Computed values

[PBEsol+DMFT] Sc5Co [C2/m]: Sommerfeld constant = 20.952 mJ/(mol K²)
[PBEsol+DMFT] Heusler TiCo2Al [Fm-3m]: Sommerfeld constant = 18.628 mJ/(mol K²)
[PBEsol+DMFT] CuAl2Ru2 [P4/m], superlattice period 1 + 1: Sommerfeld constant = 10.660 mJ/(mol K²)
[PBEsol+DMFT] Hf3VS2Se6 [P3m1]: Sommerfeld constant = 62.36 mJ/(mol K²)
[PBEsol+DMFT] YTiIr2Al [I-4m2], (100) slab, 4.0-Å-thick slab: Sommerfeld constant = 10.335 mJ/(mol K²)
[PBEsol+DMFT] Zr3RhSi3Ge2 [P-62m]: Sommerfeld constant = 8.982 mJ/(mol K²)
[PBEsol+DMFT] Pd2AuIn [P4/mmm]: Sommerfeld constant = 1.752 mJ/(mol K²)
[PBEsol+DMFT] Zr2TiGa2 [P4/mbm], (101) surface, 6.6 Å film: Sommerfeld constant = 13.045 mJ/(mol K²)
[PBEsol+DMFT] NaCl-type CoN: Sommerfeld constant = 9.004 mJ/(mol K²)
[PBEsol+DMFT] OsCoSn4 [I422]: Sommerfeld constant = 9.240 mJ/(mol K²)
[PBEsol+DMFT] Ba2SrRuO6 [I4/m] (remark: not the ground state): Sommerfeld constant = 60.05 mJ/(mol K²)
[PBEsol+DMFT] Y3NiAg2 [P4/mmm]: Sommerfeld constant = 11.538 mJ/(mol K²)
[PBEsol+DMFT] NbSi7C8 [P3m1]: Sommerfeld constant = 5.89 mJ/(mol K²)
[PBEsol+DMFT] Y6MnAs2 [P-62m], (10-10) slab, 6.7-Å-thick slab: Sommerfeld constant = 64.917 mJ/(mol K²)
[PBEsol+DMFT] MoAu5 [P-62m]: Sommerfeld constant = 24.828 mJ/(mol K²)
[PBEsol+DMFT] Co2Ni3 [I4/mmm]: Sommerfeld constant = 104.80 mJ/(mol K²)
[PBEsol+DMFT] YRuZn2 [I4/mmm]: Sommerfeld constant = 3.664 mJ/(mol K²)
[PBEsol+DMFT] SrLaTi2O6 [P4/mmm]: Sommerfeld constant = 10.23 mJ/(mol K²)
[PBEsol+DMFT] ScZrRhCu [F-43m], at a pressure of 12 GPa: Sommerfeld constant = 6.308 mJ/(mol K²)
[PBEsol+DMFT] TaPd [P4/nmm], uniaxial strain ∥ [100]: -1.6%: Sommerfeld constant = 2.518 mJ/(mol K²)
[PBEsol+DMFT] AlB2-type CrB2 [P6/mmm], +2% (0001) biaxial strain, out-of-plane dimension fixed: Sommerfeld constant = 14.832 mJ/(mol K²); vs experimental value: unstrained CrB2 (P6/mmm): Sommerfeld coefficient 13.59 mJ/(mol K²)
[PBEsol+DMFT] MgTi2O4 [Cmcm]: Sommerfeld constant = 9.037 mJ/(mol K²)
[PBEsol+DMFT] HfTi2AlB [P4/mmm]: Sommerfeld constant = 7.940 mJ/(mol K²)
[PBEsol+DMFT] RuPtZnAl [F-43m], (110) surface, 4.2 Å film: Sommerfeld constant = 12.984 mJ/(mol K²)
[PBEsol+DMFT] BaVS3 [C222_1], (110) slab, 17.2-Å-thick slab: Sommerfeld constant = 27.580 mJ/(mol K²)
[PBEsol+DMFT] Hf3VN [Pm-3m], keeping the Hf3TaN lattice: Sommerfeld constant = 16.755 mJ/(mol K²)
[PBEsol+DMFT] Cr2FeAl [F-43m]: Sommerfeld constant = 17.804 mJ/(mol K²)
[PBEsol+DMFT] TiAg2Ga [P6_3/mmc]: Sommerfeld constant = 9.196 mJ/(mol K²)
[PBEsol+DMFT] MnAl [P4/mmm], at 10 GPa: Sommerfeld constant = 38.32 mJ/(mol K²)
[PBEsol+DMFT] LaCo2AsN [Cmcm], (100) slab, 5.6-Å-thick slab: Sommerfeld constant = 27.080 mJ/(mol K²)
[PBEsol+DMFT] Zr3Pd2Ni2Bi2Sb2 [Pm]: Sommerfeld constant = 12.42 mJ/(mol K²)
[PBEsol+DMFT] Sc2HfRu2 [P-3m1]: Sommerfeld constant = 7.075 mJ/(mol K²)